DFT results

crystal  space group  theory  electric field gradient V_zz at Si [×10²¹ V/m²]  quadrupole asymmetry parameter for silicon
CaPdCuSi2  I-4m2  DFT-r2SCAN  0.97  0.18